First-principles data

Formula, Symmetry, Functional, Frequency of the lowest Γ-point optical mode (negative values denote imaginary frequencies) [cm⁻¹]
Mg₂TiO₄, "P-3m1, #164", DFT (PBEsol), 89.91